Computed values

When the (1 1 0) surface plane of Ti$_4$CoZn$_3$ (No. 123) (thickness t = 6.4 Å) is calculated with PBEsol+DMFT, the electronic heat capacity coefficient γ is 46.808 mJ/(mol K²).